Computed values

- rhombohedral Sn2Si7C (R3m): hybrid DFT (HSE06) conventional cell volume (hexagonal axes, Z = 3) 615.3 Å³
- tetragonal KAgO (I4/mmm): PET-OMAD-S (machine-learned potential) conventional cell volume 518.4 Å³, number of atoms in the cell 24